DFT results

[DFT (r2SCAN)] BaZn2F7 [P21/c]: electric field gradient (EFG) Vzz at barium nuclei = 5.88 ×10²¹ V/m², EFG asymmetry (Ba) = 0.40, magnitude of e²qQ/h at the Ba site = 33.6 MHz, highest NQR transition frequency for Ba = 17.2 MHz